DFT results

Within full matrix elements in PBEsol, on HSE06's bands, Rb$_2$ScInO$_4$ (space group Pmma, #51) is found to have an electron mobility calculated with full electron–phonon matrix elements of 100 cm² V⁻¹ s⁻¹.